Simulation summary

ordered Sr₀.₅Ca₀.₅Ni₂F₆ in #12, +1% biaxial strain in the (001) plane
functional: hybrid DFT (HSE06)
longest F bond length in the first coordination shell: 2.052 Å
(001) out-of-plane strain: -1.067 %